Simulation summary

Calculations on a (100) slab of NbO (niobium oxide) (space group Pm-3m, no. 221) (terminated by NbO2 over Nb2O) with r2SCAN yield a vacuum work function of 3.03 eV.
Calculations on the (010) surface of InSn2TeSe2 (space group Imm2) with r2SCAN yield a vacuum work function of 4.02 eV.
With HISS, we obtain for Au2SiTe4(101) (space group I-42m, no. 121) (10.4 Å thick film) a vacuum work function of 5.41 eV.
With r2SCAN, we obtain for intermetallic VW3(100) (space group Fm-3m, no. 225) (terminated by VW over 2 W) a vacuum work function of 3.96 eV.
With rVV10, we obtain for intermetallic CaMg6Y2(10-10) (space group P6/mmm, no. 191) (15.6 Å thick film) a vacuum work function of 3.82 eV.
With r2SCAN, we obtain for intermetallic PrPdZn(0001) (space group P-62m, no. 189) (terminated by Pr3Pd over Pd2Zn3) a vacuum work function of 2.98 eV.
With r2SCAN, we obtain for the (010) surface of CaRuO3 (space group Pnma) (ending in CaO over O) a vacuum work function of 2.54 eV.
Calculations on the (001) surface of Sc2BC2 (space group I4/mmm) (ending in Sc over C) with r2SCAN yield a vacuum work function of 2.50 eV.